DFT results

Task: estimate the r²SCAN result for VAu8 [#139].
Answer: DOS at the Fermi level 0.50 per eV per atom

Task: estimate the r²SCAN result for NiPt2Zn3 [#123].
Answer: DOS at the Fermi level 0.24 per eV per atom

Q: What does r2SCAN+rVV10 give for AgOs2O2Br6 [Cm]?
A: The DOS at the Fermi level is 0.49 per eV per atom.

Q: What does r²SCAN give for Ga2Al [#123]?
A: The DOS at the Fermi level is 0.41 per eV per atom.

Task: estimate the r²SCAN result for Y3IrPt2Zn3 [#189].
Answer: DOS at the Fermi level 0.55 per eV per atom

Task: estimate the r²SCAN result for BaMgSi2 [#62].
Answer: DOS at the Fermi level 0.18 per eV per atom

Task: estimate the r²SCAN result for Mg6Pt2Ga [Immm].
Answer: DOS at the Fermi level 0.41 per eV per atom

Q: What does r²SCAN give for SrCa3Ag4 [Pmm2]?
A: The DOS at the Fermi level is 0.61 per eV per atom.